With BLYP, we obtain for AlIn5P6 (Cm) a unit-cell volume (24 atoms) of 654.4 Å³ and a volume per atom of 27.27 Å³. With PBEsol, we obtain for BaSrAu2AsP (C2221) (remark: doubtful: it relaxed to a cell whose proportions differ from the given one's by over 8%) a unit-cell volume of 592.1 Å³ and a number of formula units Z of 4. With r2SCAN+U, we obtain for Sr2NiTeO6 (P21/c) a unit-cell volume of 248.6 Å³ and a number of formula units Z of 2. With r²SCAN, we obtain for cadmium thiocyanate (Cd(SCN)2) (Pm) a unit-cell volume (Z = 1) of 143.2 Å³. Calculations on SnCu2GeO6 (R3) with PBE yield a unit-cell volume (hexagonal axes) of 329.0 Å³, a number of formula units Z of 3 and a volume per atom of 10.97 Å³. Calculations on Li5Mg (P-62m) with SevenNet-0 (machine-learned potential) yield a unit-cell volume of 119.6 Å³ and a number of formula units Z of 1. With PBEsol, we obtain for Al4CaBaSe4Te4 (C222) a unit-cell volume (28 atoms) of 828.2 Å³. With r2SCAN+U, we obtain for MnCoAc2O6 (P4/mmm) a unit-cell volume (10 atoms) of 122.8 Å³.